Compound	Symmetry	Functional	Result
LaScSn	I4/mmm	r²SCAN	quadrupole coupling size (Sc) 3.86 MHz; highest NQR line (Sc) 0.794 MHz; field gradient Vzz (Sn) -0.60 ×10²¹ V/m²; field gradient's asymmetry (Sn) 0.00
RuScZr2	Imm2	r²SCAN	quadrupole coupling size (Ru) 68.9 MHz; highest NQR line (Ru) 19.4 MHz
Ni6Ge2B	P-62m	r²SCAN	quadrupole coupling size (B) 0.282 MHz; highest NQR line (B) 0.141 MHz
I6InMgSc	P312	r²SCAN+rVV10	quadrupole coupling size (Sc) 0.315 MHz; highest NQR line (Sc) 0.068 MHz; field gradient Vzz (In) -0.90 ×10²¹ V/m²; field gradient's asymmetry (In) 0.00; quadrupole coupling size (In) 16.8 MHz; highest NQR line (In) 2.81 MHz
CaGeO6Pt	P-31c	r²SCAN	quadrupole coupling size (Ge) 12.7 MHz; highest NQR line (Ge) 2.11 MHz; field gradient Vzz (O) 8.53 ×10²¹ V/m²; field gradient's asymmetry (O) 0.41; quadrupole coupling size (O) 5.28 MHz; highest NQR line (O) 1.54 MHz
Ge2SbTi8	C2/m	r²SCAN	quadrupole coupling size (Sb) 94.6 MHz; highest NQR line (Sb) 28.0 MHz
CaIn4O8Sc	R3m	r²SCAN	quadrupole coupling size (Sc) 11.0 MHz; highest NQR line (Sc) 2.35 MHz
B2MnMo4Si	I4/mcm	r²SCAN	quadrupole coupling size (B) 0.459 MHz; highest NQR line (B) 0.261 MHz
LaMnRuSi2	I-4m2	r²SCAN	quadrupole coupling size (Mn) 12.7 MHz; highest NQR line (Mn) 3.82 MHz; field gradient Vzz (Ru) -0.99 ×10²¹ V/m²; field gradient's asymmetry (Ru) 0.00; quadrupole coupling size (Ru) 11.0 MHz; highest NQR line (Ru) 3.30 MHz
LaMg2Ag2Sn2	R-3m	r²SCAN	quadrupole coupling size (Mg) 2.12 MHz; highest NQR line (Mg) 0.637 MHz; field gradient Vzz (Ag) 0.41 ×10²¹ V/m²; field gradient's asymmetry (Ag) 0.00; field gradient Vzz (Sn) 3.37 ×10²¹ V/m²; field gradient's asymmetry (Sn) 0.00
Cu2F6Zn	Pnnm	r²SCAN+U	quadrupole coupling size (Zn) 12.5 MHz; highest NQR line (Zn) 3.76 MHz
TiV2Mo6	C2/m	r²SCAN	quadrupole coupling size (V) 0.766 MHz; highest NQR line (V) 0.151 MHz